{"compound": "Ti2TaSi4Ge2", "space_group": "C2, #5", "method": "r2SCAN+D3(BJ)", "cell volume (18 atoms) [Å³]": 259.4, "volume per atom [Å³]": 14.41}
{"compound": "thortveitite-type indium germanate", "space_group": "C2/m, #12", "method": "BEEF-vdW", "cell volume [Å³]": 299.6, "number of formula units Z": 2}
{"compound": "GdCu16Cd7InSn7Te24S8", "space_group": "Cm", "method": "r2SCAN+rVV10", "cell volume [Å³]": 3511, "number of atoms in the cell": 128}
{"compound": "Au3InSb2", "space_group": "Cmcm, #63", "method": "DFT-r2SCAN", "cell volume [Å³]": 559.4, "number of formula units Z": 4}
{"compound": "AlTaC2", "space_group": "P6_3mc, #186", "method": "PET-OMat-S (machine-learned potential)", "cell volume (8 atoms) [Å³]": 106.1}
{"compound": "Mg3ZnTe4", "space_group": "Cm, #8", "method": "DFT (LDA)", "cell volume [Å³]": 504.8, "number of formula units Z": 2}
{"compound": "In4GaP3As2", "space_group": "R3m, #160", "method": "N12", "cell volume (hexagonal axes, 30 atoms) [Å³]": 752.6}
{"compound": "LiYSe2", "space_group": "P3m1, #156", "method": "DFT-r2SCAN", "cell volume (Z = 1) [Å³]": 101.3}
{"compound": "MnOs", "space_group": "Pmma", "method": "DFT-r2SCAN", "cell volume [Å³]": 53.76, "number of formula units Z": 2}
{"compound": "RhIrCu4", "space_group": "P4/mmm, #123", "method": "DFT-r2SCAN", "cell volume [Å³]": 74.61, "number of formula units Z": 1}
{"compound": "W5Sb4", "space_group": "I4/m, #87", "method": "DFT-r2SCAN", "cell volume (Z = 2) [Å³]": 387.4}
{"compound": "MgSn2O3", "space_group": "P3m1, #156", "method": "PET-OMAD-S (machine-learned potential)", "cell volume [Å³]": 229.2, "number of atoms in the cell": 12, "volume per atom [Å³]": 19.10}